A Si dopant on a P site in monoclinic Ba₃SnP₃ (P2₁/c, no. 14) (Wyckoff position 4e (0.34, 0.03, 0.08), at the chemical potential limit most favorable to the defect) was studied in r2SCAN+rVV10 with HSE06 band edges (remark: further charges may be stable), where its formation energy with Fermi level in mid gap equals 1.90 eV.